DFT results

r2SCAN+rVV10 run on rhombohedral Sn3MgSe4 (#166) finished: vibrational entropy (50 K) = 61.6 J/(mol K), vibrational entropy (100 K) = 156.8 J/(mol K), vibrational entropy (200 K) = 281.6 J/(mol K), vibrational entropy (298 K) = 358.4 J/(mol K), vibrational entropy (600 K) = 496.0 J/(mol K), vibrational entropy (1000 K) = 597.6 J/(mol K)
PBEsol+DMFT run on tetragonal Al3Co4Nb (#139), -1% biaxial strain parallel to (001) finished: electronic heat capacity coefficient γ = 35.136 mJ/(mol K²)
r2SCAN+rVV10 run on orthorhombic YLa2Se4 (#63) finished: energy above hull = 108 meV/atom, cohesive energy = 5.55 eV/atom, states at Fermi level = 0.41 per eV per atom, unenhanced Sommerfeld coefficient = 6.79 mJ/(mol K²), density = 5.59 g/cm³
r2SCAN run on SrNiSn2 (R-3m) finished: energy above hull = 46 meV/atom, cohesive energy = 3.72 eV/atom, states at Fermi level = 0.35 per eV per atom, unenhanced Sommerfeld coefficient = 3.28 mJ/(mol K²), density = 6.35 g/cm³, formation energy with spin-orbit coupling = -0.472 eV/atom